First-principles data

According to SevenNet-0+D3(BJ) (machine-learned potential), BeZn3S4 [R3m] has a unit cell volume (hexagonal axes, 24 atoms) of 435.0 Å³.
At the DFT (r2SCAN) level, HfPd7 [Fm-3m] shows a unit cell volume of 492.2 Å³ and a number of atoms in the cell of 32.
According to r2SCAN+U+rVV10, C2H6FeO6 [P21/c] has a unit cell volume (60 atoms) of 564.0 Å³.
According to DFT-PBEsol, LiAg7 [Fm-3m] has a unit cell volume (Z = 4) of 523.7 Å³.
According to r2SCAN+rVV10, TaMoCo5Ru [P4/mmm] has a unit cell volume of 94.85 Å³ and a number of formula units Z of 1.
According to DFT (r2SCAN), Sr4CaMg2 [R-3m] has a unit cell volume (hexagonal axes, 21 atoms) of 901.5 Å³.
According to MACE-MPA-0 (machine-learned potential), Ti3Ta3C4 [P3m1] has a unit cell volume of 128.9 Å³ and a number of atoms in the cell of 10.
At the DFT-PBEsol level, Li2ZnAl [Fm-3m] shows a unit cell volume (Z = 4) of 231.1 Å³.
At the DFT (r2SCAN) level, CdHg5S3Se3 [Cm] shows a unit cell volume (Z = 2) of 666.5 Å³.
At the DFT (r2SCAN) level, BaSe2 [I4/mcm] shows a unit cell volume (12 atoms) of 381.0 Å³ and a volume per atom of 31.75 Å³.
According to DFT (r2SCAN), D022-MgAl3 [I4/mmm] has a unit cell volume (8 atoms) of 138.0 Å³.
At the r2SCAN+rVV10 level, Sb2S5 [P21] shows a unit cell volume (Z = 2) of 390.3 Å³.
At the PET-MAD-S 1.6 (machine-learned potential) level, AgSn [P4mm] shows a unit cell volume of 130.8 Å³ and a number of formula units Z of 3.
At the DFT-PBEsol level, Ga5Au2SnSb [Imm2] shows a unit cell volume (Z = 2) of 391.0 Å³ and a volume per atom of 21.72 Å³.
According to PET-OMAD-S (machine-learned potential), YSc2N3 [P21/m] has a unit cell volume of 146.3 Å³ and a number of formula units Z of 2.
According to hybrid DFT (HSE06), MnFePtGa [F-43m] (remark: doubtful) has a unit cell volume of 230.3 Å³ and a number of atoms in the cell of 16.
At the DFT (r2SCAN) level, magnesium hexafluorotitanate [R-3] shows a unit cell volume (hexagonal axes) of 316.6 Å³ and a number of formula units Z of 3.
According to DFT (r2SCAN), Ti4SiB7 [Pmmm] has a unit cell volume of 439.7 Å³ and a number of formula units Z of 4.
According to DFT-PBEsol, Os2AlInO8 [P-1] has a unit cell volume of 128.9 Å³ and a number of formula units Z of 1.
According to PW91, L12 Pt3Zn [Pm-3m] has a unit cell volume (Z = 1) of 61.14 Å³.
At the PET-OMat-S+D3(BJ) (machine-learned potential) level, CrSiTe3 [R-3] shows a unit cell volume (hexagonal axes, Z = 6) of 777.7 Å³.
According to PET-OMat-S (machine-learned potential), CuRh5Al9 [R3] has a unit cell volume (hexagonal axes) of 699.8 Å³, a number of atoms in the cell of 45 and a volume per atom of 15.55 Å³.
At the DFT (r2SCAN) level, Sn2SiGeO8 [Immm] shows a unit cell volume of 247.1 Å³ and a number of formula units Z of 2.
At the DFT (r2SCAN) level, Na8La2O7 [R-3m] shows a unit cell volume (hexagonal axes, 51 atoms) of 748.2 Å³.
At the r2SCAN+rVV10 level, HfSnTe4 [Cmc21] shows a unit cell volume of 761.0 Å³, a number of atoms in the cell of 24 and a volume per atom of 31.71 Å³.
According to DFT (r2SCAN), rock-salt SiC [Fm-3m] has a unit cell volume of 65.92 Å³, a number of formula units Z of 4 and a volume per atom of 8.239 Å³.
At the DFT-PBEsol level, lead sulfide [Pm-3m] shows a unit cell volume of 45.89 Å³ and a number of formula units Z of 1.
According to r2SCAN+rVV10, ScAl2CNO [R-3m] has a unit cell volume (hexagonal axes) of 398.5 Å³ and a number of atoms in the cell of 36.
According to PET-OMat-S (machine-learned potential), Ba2AlSiP [P21/m] has a unit cell volume (10 atoms) of 330.5 Å³.
According to HSE06+D3(BJ), C5H4Cl2OS2 [C2/c] has a unit cell volume of 800.7 Å³, a number of atoms in the cell of 56 and a volume per atom of 14.30 Å³.
At the DFT-PBEsol level, sodium disulfide [Cmce] shows a unit cell volume (16 atoms) of 350.9 Å³ and a volume per atom of 21.93 Å³.
At the DFT (r2SCAN) level, AgTlSnClF5 [P1] shows a unit cell volume of 181.1 Å³ and a number of formula units Z of 1.